| compound | symmetry | method | computed band gap by G0W0 to which the spectrum is moved [eV] | computed band gap by G0W0 [eV] | measured |
|---|---|---|---|---|---|
| rhombohedral Sb2Te3 | R-3m | G0W0 from r2SCAN | 0.45 | 0.45 | band gap 0.3 eV (tetradymite, 298 K) |